First-principles data

| compound | space group | system | method | mean atomic volume [Å³/atom] |
|---|---|---|---|---|
| TiMn₃N₃ | P4/nmm | - | r²SCAN | 10.3 |
| ordered Al₀.₅Ga₀.₅N | R3m | ε_biax = -0.8% in the (0001) plane | r²SCAN | 10.8 |